{"formula": "NaAlP2S6", "sg": "Fdd2", "case": "for T = 600 K", "xc": "r2SCAN meta-GGA", "100 × F_cubic/F_harmonic at classical thermal displacements": 22, "Γ_4ph as a percentage of Γ_total for heat-carrying phonons": 14, "percentage contribution of tunneling to thermal conductivity": 32}